Simulation summary

- rhombohedral TlBa2ReO6 in R-3: r²SCAN m_e* in the ab plane 1.2 m_e, electron m* (∥ c) 0.98 m_e
- tetragonal AgZn2AlTe4 (1 1 0) surface in I-42m, top layer AgAlTe2, then Te, from the bulk band edges: HSE surface EA 3.51 eV
- orthorhombic Ba3Pt2Zn2 in Immm: r²SCAN spectral position of the reflectivity minimum 420 nm, reflectance at the dip minimum 37 %
- trigonal BiGaSO6 in P312: MS2 (remark: doubtful: it includes the strain energy of another functional's geometry) formation energy from the elements -1.17 eV per atom
- monoclinic La2ScGaO6 in P21/c, at 300 K: r²SCAN phonon frequency below which 50% of the heat is carried 54 cm^-1, phonon frequency below which 90% of the heat is carried 184 cm^-1
- BaIn2Te2Se2 in Cccm, at 600 K: r²SCAN+rVV10 upper cut-off frequency enclosing 50% of the integrated spectral thermal conductivity κ(ω) for 100 nm grains 30 cm^-1, upper cut-off frequency enclosing 90% of the integrated spectral thermal conductivity κ(ω) for 100 nm grains 86 cm^-1
- triclinic CuC3N3H4Br in P-1: r²SCAN+rVV10 average Cu Bader charge 0.66 e, average C Bader charge 0.83 e, average N Bader charge -1.00 e, average H Bader charge 0.13 e, average Br Bader charge -0.67 e
- half-Heusler TiPtGe, +0.75% uniaxial strain along [110]: WC strain energy 0.450 meV atom⁻¹, uniaxial stress (+ tensile, − compressive) 1.331 GPa
- K4La3PuO8 in R-3m: r²SCAN calculated electronic band gap 1.02 eV
- cubic Eu2ScSbO6 in Fm-3m: r²SCAN with spin–orbit coupling μ₀M_spin 1.25 T
- triclinic C22H16N2O2 in P-1: r²SCAN+rVV10 C44 5.9 GPa, C55 12.2 GPa, C66 10.7 GPa, C14 1.5 GPa, C15 -0.5 GPa, C16 1.1 GPa
- monoclinic C18H8Ag3N3O3 in C2/c: r²SCAN+rVV10 C–H nearest-neighbor distance 1.08 angstrom, C–N nearest-neighbor distance 1.16 angstrom, d_NN(C–C) 1.24 angstrom, O–N nearest-neighbor distance 1.24 angstrom, Ag–C nearest-neighbor distance 2.07 angstrom
- orthorhombic Ni3VTe2Se2 in Cmm2: HSE calculated direct band gap 0.40 eV
- diamond cubic Si in Fd-3m, B on Si's site next to P on Si's site: HSE binding energy (E_F at the VBM, positive if bound) 0.31 eV, binding energy (E_F at midgap, positive if bound) 0.30 eV, binding energy (E_F at the CBM, positive if bound) 0.31 eV, binding energy (neutral pair from neutral constituents, positive if bound) 1.45 eV
- orthorhombic ScAsSe in Pnma: r²SCAN C11 161 GPa, C12 60.4 GPa, C13 56.2 GPa, C22 166 GPa, C23 55.2 GPa, C33 107 GPa
- trigonal Ta2CTe2 in P-3m1: r²SCAN+rVV10 interband imaginary permittivity ε″ at 3 eV 14, interband imaginary permittivity ε″ at 5 eV 9.7
- orthorhombic ordered AlSb0.2As0.8 in Immm: SevenNet-0 (machine-learned potential) lowest ω_opt(Γ) (< 0 if imaginary) -33.63 cm^-1
- rhombohedral MnFeN2 in R3m: r²SCAN occupation n_3d per Mn atom 5.2, Mn 3d-band center vs. E_F (occupied states) -3.10 eV, occupation n_3d per Fe atom 6.1, Fe 3d-band center vs. E_F (occupied states) -3.83 eV, occupation n_2p per N atom 4.3, N 2p-band center vs. E_F (occupied states) -4.64 eV
- hexagonal MgPtGa in P63/mmc: r²SCAN abs(C_Q) for Ga 47.1 MHz, position of the highest-frequency peak in the gallium NQR spectrum 23.5 MHz
- ZrSi2(010)/AlInAs2(001) [zincblende (100)]: r²SCAN+rVV10 minimum atom–atom distance between film and substrate 2.79 angstrom
- orthorhombic K3AuSn4 in Pmmn, at 300 K: r²SCAN lattice thermal conductivity along the a axis within a single 100 nm grain 0.32 W/(m K), grain-interior phonon thermal conductivity parallel to b at 100 nm grain size 0.30 W/(m K), lattice contribution to the thermal conductivity along c within one grain of size 100 nm 0.87 W/(m K)
- trigonal BiGaTeO6 in P-31c: r²SCAN abs(C_Q) for O 6.13 MHz, position of the highest-frequency peak in the oxygen NQR spectrum 1.64 MHz
- orthorhombic CaNi2Si in Cmcm: r²SCAN PDOS(E_F) of calcium 3d orbitals per eV per atom of Ca 0.22, PDOS(E_F) of nickel 3d orbitals per eV per atom of Ni 0.33, PDOS(E_F) of silicon 3p orbitals per eV per atom of Si 0.29
- Sc5InGaN7 in R3m: HSE CBM effective mass 0.45 m_e
- Ga11O15N in P1: r²SCAN mean Bader atomic volume of gallium 7.6 Å³, mean Bader atomic volume of oxygen 12.2 Å³, mean Bader atomic volume of nitrogen 12.2 Å³
- monoclinic Cs2TaClF6 in C2/m: r²SCAN hole band mass in a direction inclined at 3° to [100] 27 m_e, b-axis hole effective mass 30 m_e
- trigonal Sb3Te2S in P-3m1: r²SCAN+rVV10 average volume per atom 30.3 Å^3/atom
- tetragonal AlVSbO6 in P42nm: r²SCAN+U shifted to the HSE06 gap optical absorption edge at 1 μm⁻¹ (direct transitions only) 3.41 eV, calculated offset of the absorption onset above the band gap 0.30 eV, optical absorption edge at 10 μm⁻¹ (direct transitions only) 4.27 eV, absorption coefficient at 589 nm from direct transitions 0.00 per μm, ideal solar cell efficiency η (thickness L = 0.5 μm, direct absorption) 0.9 %
- tetragonal La2AgAu3In4 in P-4m2: r²SCAN bare intraband plasma frequency ħω_p 4.74 eV, minimum unscreened plasma energy over polarizations 4.29 eV, lowest plasmon excitation energy 10.56 eV, negative of the ratio of the real to the imaginary part of the permittivity at 633 nm 0.42, α_s (opaque sample) 40 %, T_lum (film thickness 10 nm) 34 %
- tetragonal ordered Ba0.5Sr0.5ZnF4 in I-4: r²SCAN G 17.4 GPa, E-modulus 47.8 GPa, Poisson's ratio ν 0.37, D_calc 4.54 g/cm^3, modulus of hydrostatic compression 61.1 GPa, universal anisotropy index (5G_V/G_R + K_V/K_R − 6) 1.2
- monoclinic TlZnCl3 in C2/m, V_Zn^{×}, 30-atom cell, from the pure elements: DFT-LDA (remark: doubtful: it includes the strain energy of another functional's geometry) formation energy E_f 4.65 eV
- tetragonal MgInBi2 in P4/mmm: r²SCAN+rVV10 PDOS(E_F) of indium 5s orbitals per eV per atom of In 0.12, PDOS(E_F) of indium 5p orbitals per eV per atom of In 0.34, PDOS(E_F) of bismuth 6s orbitals per eV per atom of Bi 0.029, PDOS(E_F) of bismuth 6p orbitals per eV per atom of Bi 0.53